[r2SCAN+rVV10] SnVAsO6 (P312) (remark: not the ground state): magnetic moment = 1.98 μB per formula unit